Simulation summary

r2SCAN gives Zr4ZnN3 (P63/mmc) a unscreened plasma energy of free electrons of 3.17 eV, a least unscreened plasma energy over polarisations of 2.73 eV, a lowest plasmon of 14.89 eV, a plasmonic quality −ε1/ε2 at 633 nm of 0.19, a sunlight absorbed by an opaque piece of 37 % and a daylight through a 10 nm film of 23 %.

r2SCAN predicts that Nb3HfC4 (Cmmm) has a unscreened plasma energy of free electrons of 5.92 eV, a lowest plasmon of 17.94 eV, a plasmonic quality −ε1/ε2 at 633 nm of 0.09, a sunlight absorbed by an opaque piece of 43 %, a daylight through a 10 nm film of 45 % and a width of hyperbolic range of 0.00 eV.

r2SCAN gives Lu(OH)3 (lutetium hydroxide) (R-3) a mean electron mass of 0.48 electron masses.

r2SCAN predicts that SmCoC2 (Amm2) has a resistivity times mean free path along worst axis of 36.7 ×10⁻¹⁶ Ω m².

HSE06 gives Ti4CrMoNi2 (P4/mmm) a volume of 14 Å³ per atom.

an optimally tuned hybrid with spin-orbit coupling gives Ag2RaGeS4 (I-42m) a computed band gap of 2.1 eV.

r2SCAN with spin–orbit coupling gives spinel Sc2CdS4 a undoped Seebeck coefficient with scattering by density of states (900 K) of -728 μV/K.

r2SCAN gives ZnCo2 (I4/mmm) a permittivity at 633 nm (ε1) of -11 and a permittivity at 633 nm (ε2) of 25.